First-principles data

Xe (P63/mmc, hexagonal) | r2SCAN+D3(BJ) | mean electron effective mass: 0.40 m_e